According to r2SCAN+rVV10, YbCmSe3 (Cmcm) has an avg. Bader vol. (Yb) of 15.0 Å3, a mean Bader volume per curium atom of 20.2 Å3 and an avg. Bader vol. (Se) of 31.0 Å3.

According to MACE-MPA-0 (machine-learned potential), monoclinic Mg₃ZnS₃Te (Pm, #6) has an atomic volume of 24.8 Å³ per atom.

At the GW (G₀W₀@r2SCAN) level, tetragonal MgHgTe₂ (P4̄m2, #115) shows a calculated minimum direct band gap of 1.69 eV, a renormalisation factor Z at the valence-band maximum of 0.76, a Z(CBM) of 0.78, a calculated band gap including spin-orbit coupling of 1.46 eV and a calculated SOC-corrected minimum direct gap of 1.46 eV.

At the DFT (r2SCAN) level, ZrTa2 (Fd-3m) shows an optical dielectric constant (real part, 633 nm) of 5.9 and an imaginary part of the relative permittivity at 633 nm of 25.

According to r2SCAN+rVV10, a (011) slab of orthorhombic GeTe (Pnma, #62) has a surface energy σ of 0.33 J/m2.

At the r2SCAN+rVV10 level, TaS5 (P21/m) shows a width of the hyperbolic frequency range of 0.76 eV and a mean imaginary part of the interband dielectric function from 800 to 2500 nm of 1.5.

At the DFT (r2SCAN) level, orthorhombic Nb₁₂Zn₃Sn (Pmmm, #47) shows an absorptive part of the interband relative permittivity at 0.5 eV of 165, an absorptive part of the interband relative permittivity at 0.75 eV of 70, an absorptive part of the interband relative permittivity at 1 eV of 33, an absorptive part of the interband relative permittivity at 1.25 eV of 32, an absorptive part of the interband relative permittivity at 1.5 eV of 35 and an absorptive part of the interband relative permittivity at 2 eV of 26.

According to r2SCAN+rVV10, triclinic C₆H₁₁N₂O₄P (P1̄, #2) has an electron DOS effective mass of 7.0 m_e, an effective DOS Nc (T = 300 K) of 4.6e+20 cm^-3, an energy separation between the two lowest conduction bands of 0.05 eV, an effective mass of holes of 12 m_e, a hole DOS mass mdh of 10 m_e and an effective valence band density of states (300 K) of 8e+20 cm^-3.